[SevenNet-l3i5 (machine-learned potential)] zinc mercury fluoride ZnHgF3 in R-3c, rhombohedral: volume of the unit cell (hexagonal axes) = 416.1 Å³, number of formula units Z = 6
[DFT-r2SCAN] silver iridium fluoride Ag3IrF6 in P2_1/c, monoclinic: cell volume = 285.4 Å³, number of atoms in the cell = 20
[DFT-PBEsol] Cd2SiSeS3 in P1, triclinic: unit cell volume = 162.1 Å³, number of atoms in the cell = 7
[r2SCAN+rVV10] SrYbAsI in R3m, rhombohedral: volume of the conventional unit cell (hexagonal axes, 12 atoms) = 380.3 Å³
[WC] Ca3PbSe4 in P4/mmm: conventional cell volume = 210.2 Å³, number of atoms in the cell = 8
[DFT-PBEsol] Ti-Ag-Au-Zn compound Ti2AgAuZn4 in P4/mmm, tetragonal: unit cell volume = 122.0 Å³, number of formula units Z = 1
[HSE06+D3] LuAlBr2Cl4 in P1, triclinic: unit cell volume (Z = 1) = 225.7 Å³
[DFT-PBE] Pd2ZrIn in Fm-3m: volume of the unit cell = 291.0 Å³, number of atoms in the cell = 16
[r2SCAN+rVV10] V6Si4O13F2 in P-1, triclinic: cell volume V = 282.5 Å³, number of atoms in the cell = 25, volume per atom = 11.30 Å³
[DFT-r2SCAN] Gd2O2Te in I4/mmm, tetragonal: conventional cell volume (10 atoms) = 198.2 Å³
[rev-vdW-DF2] SnAsSe in Pnna, orthorhombic: volume of the unit cell = 698.0 Å³, number of formula units Z = 8
[DFT-r2SCAN] scandium vanadium oxide Sc3VO in P4/mmm, tetragonal: cell volume V = 87.85 Å³, number of atoms in the cell = 5
[DFT-HSE06] terbium cobalt silicide TbCo2Si2 in I4/mmm, tetragonal: unit cell volume = 143.7 Å³, number of formula units Z = 2, volume per atom = 14.37 Å³
[PBE+D3(BJ)] ZrPtS2Se2 in Pm, monoclinic: unit cell volume (6 atoms) = 125.5 Å³, volume per atom = 20.91 Å³
[SevenNet-l3i5 (machine-learned potential)] Cr3WMo2N6 in Cm: cell volume = 222.3 Å³, number of formula units Z = 2, volume per atom = 9.263 Å³
[DFT-PBEsol] Au3NbS2Se2 in Cmm2 (remark: doubtful): volume of the unit cell = 412.8 Å³, number of atoms in the cell = 16